{"compound": "NaSr2AcSe4", "space_group": "P2/m", "method": "r²SCAN", "effective mass of electrons [mₑ]": 0.46}
{"compound": "Ca4PBr5", "space_group": "C2/m, No. 12", "method": "r2SCAN+rVV10", "effective mass of electrons [mₑ]": 0.56}
{"compound": "ZnWO4", "space_group": "P2/c, No. 13", "system": "-1% biaxial strain in the (010) plane", "method": "GGA-PBEsol", "effective mass of electrons [mₑ]": 1.26}
{"compound": "N2S3O", "space_group": "Cc", "method": "r2SCAN+rVV10", "effective mass of electrons [mₑ]": 12.00}
{"compound": "CsNaCdO2", "space_group": "C2/m", "method": "r²SCAN", "effective mass of electrons [mₑ]": 0.32}
{"compound": "TlAgNpCl6", "space_group": "P-31c, No. 163", "method": "r2SCAN+rVV10", "effective mass of electrons [mₑ]": 31.00}
{"compound": "SrPtO3", "space_group": "Cmcm, No. 63", "method": "r2SCAN+D3(BJ)", "effective mass of electrons [mₑ]": 1.31}
{"compound": "C7H3F2N", "space_group": "P2_1/m, No. 11", "system": "at 3 GPa", "method": "r2SCAN+D3(BJ)", "remark": "doubtful", "effective mass of electrons [mₑ]": 2.02}
{"compound": "Tl2HCl", "space_group": "P4/mmm, No. 123", "method": "rVV10", "effective mass of electrons [mₑ]": 0.37}
{"compound": "CsK2Cu3P2", "space_group": "R-3m", "method": "r2SCAN+rVV10", "effective mass of electrons [mₑ]": 0.40}
{"compound": "chalcopyrite LiAlTe2", "method": "GGA-PBEsol", "effective mass of electrons [mₑ]": 0.38}
{"compound": "NiSeO3", "space_group": "C2/m, No. 12", "method": "r2SCAN+U+rVV10", "effective mass of electrons [mₑ]": 1.80}